{"formula": "Mg2PtPd", "sg": "I4/mmm", "xc": "GGA-PBEsol", "unit cell volume [Å³]": 123.2, "number of formula units Z": 2}